Calculated properties

r2SCAN+D3(BJ) predicts that Ti3ZrS3Se5 (Cm, no. 8) has a conventional cell volume of 521.3 Å³ and a number of formula units Z of 2.

HSE06 gives Pb3SnSe4 (C2/m) a cell volume V (Z = 2) of 461.3 Å³.

PBEsol predicts that VMo2Mn3 (P4/mmm, no. 123) has a unit cell volume of 74.50 Å³, a number of atoms in the cell of 6 and a volume per atom of 12.42 Å³.

r2SCAN+U gives WMo7(P2O7)8 (P-1, no. 2) a volume of the unit cell of 1043 Å³ and a number of formula units Z of 1.